DFT results

r2SCAN predicts that ScMnRu2 [P4/mmm] has a net magnetization of 0.58 T and an electron spin polarisation at εF of 28 %.
r2SCAN gives EuGeN2 [I-42d] a net magnetization of 1.45 T.
r2SCAN gives Ti4MnBi2 [I4/mcm] a net magnetization of 0.081 T and an electron spin polarisation at εF of 78 %.
r²SCAN+rVV10 predicts that K2CrNp2Se6 [C2/m] has a net magnetization of 0.36 T.
r2SCAN gives V3CrMn [Cmcm] a net magnetization of 0.037 T and an electron spin polarisation at εF of -33 %.
r2SCAN gives Fe7Ni5 [Cmmm] a net magnetization of 2.03 T and an electron spin polarisation at εF of -60 %.
r²SCAN+rVV10 predicts that Cs4MnSe4 [Ccce] has a net magnetization of 0.098 T and an electron spin polarisation at εF of 100 %.
r2SCAN predicts that La3CoGa3Ge2 [P-62m] has a net magnetization of 0.035 T and an electron spin polarisation at εF of 18 %.
r²SCAN+U gives RbUPuO6 [C2/m] a net magnetization of 0.20 T.
r2SCAN gives Sr2CaBiO6 [R-3] a net magnetization of 0.077 T and an electron spin polarisation at εF of -100 %.
r2SCAN predicts that SrCrCuAs2 [I-4m2] has a net magnetization of 0.34 T and an electron spin polarisation at εF of 100 %.
When Fe5B2P (I4/mcm) is measured, the saturation moment per atom is 1.08 μB (tetragonal, extrapolated to 0 K). r2SCAN predicts that Fe5B2P [I4/mcm] has a net magnetization of 1.67 T and an electron spin polarisation at εF of -50 %.
r²SCAN+rVV10 predicts that Tl6PaCl12 [R-3] has a net magnetization of 0.019 T and an electron spin polarisation at εF of -72 %.
r2SCAN gives Ni8Pt6Ga [P-1] a net magnetization of 0.47 T and an electron spin polarisation at εF of -61 %.
r2SCAN predicts that Mn5Ru6Ge [Cmmm] has a net magnetization of 1.11 T and an electron spin polarisation at εF of 65 %.
r2SCAN predicts that Sr5Pd2Sn [I4/mcm] has a net magnetization of 0.015 T and an electron spin polarisation at εF of 15 %.
r²SCAN+rVV10 gives Na2ThPuTe4 [P2/m] a net magnetization of 0.26 T and an electron spin polarisation at εF of 70 %.
r²SCAN+U gives Mg2Ti4O9 [P-3c1] a net magnetization of 0.15 T.
r2SCAN predicts that Zr5V5Si6 [Amm2] has a net magnetization of 0.058 T and an electron spin polarisation at εF of 8 %.
r2SCAN predicts that LaCeO2S [P3m1] has a net magnetization of 0.12 T.
r²SCAN+rVV10 gives Rb3PaPu3S8 [R-3m] a net magnetization of 0.41 T.
r2SCAN predicts that Sc2N [R-3m] has a net magnetization of 0.025 T and an electron spin polarisation at εF of -4 %.
r2SCAN gives Sr8Al7 [P213] a net magnetization of 0.064 T and an electron spin polarisation at εF of -1 %.
r²SCAN+rVV10 predicts that Fr4USe4 [I-42m] has a net magnetization of 0.057 T.
r2SCAN gives AmB4O7 [Pmn21] a net magnetization of 0.80 T.
r2SCAN predicts that FeIr2Al3 [P4/mmm] has a net magnetization of 0.017 T and an electron spin polarisation at εF of -25 %.
r2SCAN predicts that Ta3Ru2 [P4/mmm] has a net magnetization of 0.093 T and an electron spin polarisation at εF of 44 %.
r2SCAN predicts that KAgRu2O8 [C2/m] has a net magnetization of 0.13 T and an electron spin polarisation at εF of 100 %.
r²SCAN+rVV10 gives CsPaSe2 [P21/m] a net magnetization of 0.18 T and an electron spin polarisation at εF of 98 %.
r²SCAN+rVV10 predicts that Ti3Te4 [P63/m] has a net magnetization of 0.030 T and an electron spin polarisation at εF of -30 %.
r2SCAN gives ScHfInGa [P4mm] a net magnetization of 0.088 T and an electron spin polarisation at εF of 27 %.
r2SCAN predicts that TiV5Mo4 [P4/mmm] has a net magnetization of 0.15 T and an electron spin polarisation at εF of -18 %.